Within DFT (r2SCAN), LiSbS2 in R-3m is found to have a magnetic moment of 0.00 μB/formula unit. Within r²SCAN+rVV10, LiPdBi in P63/mmc is found to have a magnetic moment of 0.00 μB/formula unit. Within r²SCAN+rVV10, NdPt3Be2 in P6/mmm (remark: 4f moments left out) is found to have a total magnetic moment of 0.00 μB/formula unit. Within r²SCAN+rVV10, AlMoO3(PO4) in P1 is found to have a magnetic moment of 0.00 μB per formula unit. Within HSE06+D3, Sc2TeS2 in Immm is found to have a net moment of 0.00 μB/formula unit. InW3O9 in P6mm was studied in r²SCAN+U, where its magnetic moment equals 0.35 μB/formula unit. Within DFT-LDA, CsRbRuCl4Br2 in I-4m2 (remark: another spin order may be lower) is found to have a total spin moment of 2.01 μB/formula unit. FeScTaO5 in Pbca was studied in r²SCAN+U, where its net magnetic moment per f.u. equals 0.00 Bohr magnetons.